Calculated properties

NiAs-type AlP in P63/mmc, No. 194 by LAK => unit cell volume (Z = 2) 63.74 Å³, volume per atom 15.94 Å³
NpBPO in Pmc21 by r2SCAN => unit cell volume 133.9 Å³, number of atoms in the cell 8
TiWB2 in Amm2, No. 38 by r2SCAN => unit cell volume (Z = 2) 81.92 Å³, volume per atom 10.24 Å³
Zn3TeSe2 in Cc, No. 9 by r2SCAN+rVV10 => unit cell volume 581.5 Å³, number of atoms in the cell 24